First-principles data

LaCo₃O₆ (lanthanum cobalt oxide) (C2/m, No. 12) was studied in r2SCAN + SOC, where its valence-band spin splitting equals 0.00 meV, its valence-band spin-splitting strength αv equals 0.00 eV Å, its spin-orbit-induced spin splitting in the conduction band equals 0.00 meV and its k-linear conduction-band spin-splitting coefficient equals 0.00 eV Å.

Within r2SCAN + SOC, C16H13ClFN3O2S (P-1) is found to have a valence-band spin splitting of 0.00 meV, a valence-band spin-splitting strength αv of 0.00 eV Å, a spin-orbit-induced spin splitting in the conduction band of 0.00 meV and a k-linear conduction-band spin-splitting coefficient of 0.00 eV Å.

orthorhombic barium metaniobate (C222₁, No. 20) was studied in r2SCAN + SOC, where its valence-band spin splitting equals 0.00 meV and its spin-orbit-induced spin splitting in the conduction band equals 1 meV.

C₆H₁₂N₂O₈S₂ (P1̄, No. 2) was studied in r2SCAN + SOC, where its valence-band spin splitting equals 0.00 meV, its valence-band spin-splitting strength αv equals 0.00 eV Å, its spin-orbit-induced spin splitting in the conduction band equals 0.00 meV and its k-linear conduction-band spin-splitting coefficient equals 0.00 eV Å.

Within r2SCAN + SOC, K₃TaS₄ (potassium tantalum sulfide) (Pnma, No. 62) is found to have a valence-band spin splitting of 0.00 meV, a valence-band spin-splitting strength αv of 0.00 eV Å, a spin-orbit-induced spin splitting in the conduction band of 0.00 meV and a k-linear conduction-band spin-splitting coefficient of 0.00 eV Å.

Within r2SCAN + SOC, Cd₇P₁₀ (cadmium phosphide) (Fdd2, No. 43) is found to have a valence-band spin splitting of 0.00 meV and a spin-orbit-induced spin splitting in the conduction band of 6 meV.

Within r2SCAN + SOC, P₄O₆S₄ (I4̄c2, No. 120) is found to have a valence-band spin splitting of 0.00 meV and a spin-orbit-induced spin splitting in the conduction band of 0.00 meV.

Rb3BaMg2H9 (P-3m1) was studied in r2SCAN + SOC, where its valence-band spin splitting equals 0.00 meV, its valence-band spin-splitting strength αv equals 0.00 eV Å, its spin-orbit-induced spin splitting in the conduction band equals 0.00 meV and its k-linear conduction-band spin-splitting coefficient equals 0.00 eV Å.

NaTlBaO₃ (sodium thallium barium oxide) (C2/c, No. 15) was studied in r2SCAN + SOC, where its valence-band spin splitting equals 0.00 meV, its valence-band spin-splitting strength αv equals 0.00 eV Å, its spin-orbit-induced spin splitting in the conduction band equals 0.00 meV and its k-linear conduction-band spin-splitting coefficient equals 0.00 eV Å.

RbK₅H₆ (rubidium potassium hydride) (C2/m, No. 12) was studied in r2SCAN + SOC, where its valence-band spin splitting equals 0.00 meV, its valence-band spin-splitting strength αv equals 0.00 eV Å, its spin-orbit-induced spin splitting in the conduction band equals 0.00 meV and its k-linear conduction-band spin-splitting coefficient equals 0.00 eV Å.

Within r2SCAN + SOC, vanadyl phosphate (VO(PO₄)) (P4/n, No. 85) is found to have a valence-band spin splitting of 0.00 meV, a valence-band spin-splitting strength αv of 0.00 eV Å, a spin-orbit-induced spin splitting in the conduction band of 0.00 meV and a k-linear conduction-band spin-splitting coefficient of 0.00 eV Å.

C4H2ClF6N3O (P-1) was studied in r2SCAN + SOC, where its valence-band spin splitting equals 0.00 meV, its valence-band spin-splitting strength αv equals 0.00 eV Å, its spin-orbit-induced spin splitting in the conduction band equals 0.00 meV and its k-linear conduction-band spin-splitting coefficient equals 0.00 eV Å.

Within r2SCAN + SOC, Li₃TlCl₆ (lithium thallium chloride) (R3, No. 146) is found to have a valence-band spin splitting of 36 meV and a spin-orbit-induced spin splitting in the conduction band of 0.00 meV.

Within r2SCAN + SOC, ordered RbI₀.₇₅Cl₀.₂₅ (Cmmm, No. 65) is found to have a valence-band spin splitting of 0.00 meV, a valence-band spin-splitting strength αv of 0.00 eV Å, a spin-orbit-induced spin splitting in the conduction band of 0.00 meV and a k-linear conduction-band spin-splitting coefficient of 0.00 eV Å.

Within r2SCAN + SOC, C₁₄H₂₀CaO₂ (Fdd2, No. 43) is found to have a valence-band spin splitting of 0.00 meV and a spin-orbit-induced spin splitting in the conduction band of 0.00 meV.

Within r2SCAN + SOC, RbZnAuSe2 (Cmme) is found to have a valence-band spin splitting of 0.00 meV, a valence-band spin-splitting strength αv of 0.00 eV Å, a spin-orbit-induced spin splitting in the conduction band of 0.00 meV and a k-linear conduction-band spin-splitting coefficient of 0.00 eV Å.

Within r2SCAN + SOC, KPaWO6 (Imma) is found to have a valence-band spin splitting of 0.00 meV, a valence-band spin-splitting strength αv of 0.00 eV Å, a spin-orbit-induced spin splitting in the conduction band of 0.00 meV and a k-linear conduction-band spin-splitting coefficient of 0.00 eV Å.

RbK₂VO₄ (rubidium potassium vanadium oxide) (I4̄2m, No. 121) was studied in r2SCAN + SOC, where its valence-band spin splitting equals 0.00 meV and its spin-orbit-induced spin splitting in the conduction band equals 0.00 meV.

C₁₅H₁₈ClNO (P2₁, No. 4) was studied in r2SCAN + SOC, where its valence-band spin splitting equals 0.00 meV and its spin-orbit-induced spin splitting in the conduction band equals 0.00 meV.

Within r2SCAN + SOC, BaTaF7 (Pa-3) is found to have a valence-band spin splitting of 0.00 meV, a valence-band spin-splitting strength αv of 0.00 eV Å, a spin-orbit-induced spin splitting in the conduction band of 0.00 meV and a k-linear conduction-band spin-splitting coefficient of 0.00 eV Å.

Within r2SCAN + SOC, LiGa₂NbO₆ (lithium gallium niobium oxide) (C2/c, No. 15) is found to have a valence-band spin splitting of 0.00 meV, a valence-band spin-splitting strength αv of 0.00 eV Å, a spin-orbit-induced spin splitting in the conduction band of 0.00 meV and a k-linear conduction-band spin-splitting coefficient of 0.00 eV Å.

NaLaNb₂O₇ (sodium lanthanum niobium oxide) (I4̄m2, No. 119) was studied in r2SCAN + SOC, where its valence-band spin splitting equals 0.00 meV and its spin-orbit-induced spin splitting in the conduction band equals 0.00 meV.

TlAg2RhBr6 (R-3) was studied in r2SCAN + SOC, where its valence-band spin splitting equals 0.00 meV, its valence-band spin-splitting strength αv equals 0.00 eV Å, its spin-orbit-induced spin splitting in the conduction band equals 0.00 meV and its k-linear conduction-band spin-splitting coefficient equals 0.00 eV Å.

TlGaSiF₆ (P3m1, No. 156) was studied in r2SCAN + SOC, where its valence-band spin splitting equals 5 meV and its spin-orbit-induced spin splitting in the conduction band equals 480 meV.